Calculated properties

Formula	Functional	Work of separation [J/m²]	Shortest distance across [Å]	Interface dipole [eV]
F-43m ZnTe(110) on R-3 MnTiO3(10-14)	r2SCAN+rVV10	0.517	1.98	0.403